{"formula": "titanium zinc cobalt nitride Ti₄ZnCoN₂", "sg": "Amm2", "xc": "PET-OMat-S (machine-learned potential)", "lowest optical-branch frequency at the BZ center (negative for an imaginary mode) [1/cm]": 12.95}
{"formula": "intermetallic Sc₂Zn₂In", "sg": "Cmmm", "xc": "DFT-r2SCAN", "⟨V_Bader⟩(Sc) [Å3]": 12.7, "⟨V_Bader⟩(Zn) [Å3]": 20.3, "⟨V_Bader⟩(In) [Å3]": 30.2}
{"formula": "sodium praseodymium dysprosium oxide Na₂PrDyO₄", "sg": "I4̄m2", "xc": "r2SCAN shifted to the HSE06 gap", "ordinary index no at 589 nm (E ⊥ c)": 1.87, "n (E ∥ c, λ = 589 nm)": 1.90}
{"formula": "YScBiSe", "sg": "R3m", "xc": "r2SCAN+rVV10", "Sc–Se nearest-neighbor distance [Å]": 2.76, "Y–Se nearest-neighbor distance [Å]": 2.95, "Sc–Bi nearest-neighbor distance [Å]": 2.97}
{"formula": "intermetallic TiVRu₄Ni₂", "sg": "Cmmm", "xc": "DFT-r2SCAN", "mean atomic volume [Å³ per atom]": 12.8}
{"formula": "BaPtAsO₆", "sg": "P312", "xc": "DFT-r2SCAN", "computed band gap Eg [eV]": 0.00}
{"formula": "Na2Pb3UTe6", "sg": "C2/m", "xc": "r2SCAN+rVV10 shifted to the HSE06 gap", "computed energy difference ΔE (absorption onset minus band gap) [eV]": 0.22, "direct absorption onset at α = 10 μm⁻¹ [eV]": 2.38, "direct absorption coefficient at 589 nm [per μm]": 5.4, "ideal solar conversion efficiency of a 0.5 micron thick PV cell without phonon-assisted absorption [%]": 25.3}
{"formula": "barium strontium arsenide BaSr₂As", "sg": "R3m", "xc": "r2SCAN+rVV10", "absolute value of eQV_zz/h at the arsenic nucleus [MHz]": 55.0, "maximum arsenic nuclear quadrupole resonance (NQR) frequency [MHz]": 27.5}
{"formula": "Fm-3m Cu(110) on Cmc21 Ge2ON2(110)", "xc": "r2SCAN+rVV10", "shortest interfacial contact distance [Å]": 1.89, "interface dipole [eV]": -1.01}
{"formula": "titanium nickel phosphide Ti₂NiP₅", "sg": "Pnma", "xc": "DFT-r2SCAN", "average Bader charge of Ti [e]": 1.51, "average Bader charge of Ni [e]": 0.01, "average Bader charge of P [e]": -0.61}
{"formula": "intermetallic Sr₃Ga₂Al₄", "sg": "C2/m", "xc": "DFT-r2SCAN", "elastic modulus c46 [GPa]": -7.0}
{"formula": "Ag3In2SbSe6", "sg": "P-3m1", "xc": "DFT-r2SCAN", "spectral width of the hyperbolic regime [eV]": 0.08, "average interband ε₂ between 800 and 2500 nm": 4.3}